## Tl3Ac2PuSe6 (C2/m)
r2SCAN+rVV10 results
hole mass (at 3° from [10−1]): 6.2 m_e
hole mass (along [101]): 20 m_e
hole mass (along b): 49 m_e

## K2ZrSi2O7 (P21/c)
r²SCAN results
hole mass (along b): 1.4 m_e
hole mass (along a): 1.9 m_e
hole mass (normal to the ab plane): 15 m_e

## Ca4MgS5 (Immm)
r²SCAN results
hole mass (along b): 0.74 m_e
hole mass (along a): 1.1 m_e
hole mass (along c): 1.1 m_e

## monoclinic ordered Mg0.5Hg0.5S (Cm, monoclinic)
r²SCAN results
hole mass (along b): 0.81 m_e
hole mass (at 28° from [101]): 1.3 m_e
hole mass (at 16° from [10−1]): 3.2 m_e

## monoclinic PuSrLiSe3 (P21/m, monoclinic)
r2SCAN+rVV10 results
hole mass (along b): 0.25 m_e
hole mass (along a): 0.98 m_e

## orthorhombic TlRbCl2F2 (Cmcm, orthorhombic)
r2SCAN+rVV10 results
hole mass (along a): 1.6 m_e
hole mass (along b): 1.8 m_e
hole mass (along c): 6.6 m_e

## tetragonal RaNa2P2 (I4/mmm, tetragonal)
r2SCAN+rVV10 results
hole mass (in the ab plane): 0.47 m_e
hole mass (along c): 2.0 m_e

## MgNi4O8 (R-3m)
r2SCAN+U results
hole mass (in the ab plane): 1.8 m_e
hole mass (along c): 8.3 m_e

## Sr2MnS3 (Pnma)
r²SCAN results
hole mass (along c): 3.3 m_e
hole mass (along a): 6.4 m_e
hole mass (along b): 14 m_e

## Ag2CuPSe4 (I-4)
r²SCAN results
hole mass (in the ab plane): 0.83 m_e
hole mass (along c): 0.91 m_e

## tetragonal MnMg30CaO32 (P4/mmm, tetragonal)
r2SCAN+U results
hole mass (in the ab plane): 25 m_e

## tetragonal KCO (I4/mmm, tetragonal)
r²SCAN results
hole mass (in the ab plane): 2.5 m_e
hole mass (along c): 4.0 m_e

## hexagonal Ba5Re3O18N (P63cm, hexagonal)
r²SCAN results
hole mass (in the ab plane): 21 m_e
hole mass (along c): 9.7 m_e

## monoclinic C17H21BrO (P21, monoclinic)
r2SCAN+rVV10 results
hole mass (along a): 1.5 m_e

## AcScO2Se (P4mm)
r²SCAN results
hole mass (in the ab plane): 0.79 m_e
hole mass (along c): 4.7 m_e

## orthorhombic Fe2LaSr3O8 (Amm2, orthorhombic)
r2SCAN+U results
hole mass (along b): 2.3 m_e
hole mass (along a): 2.5 m_e
hole mass (along c): 13 m_e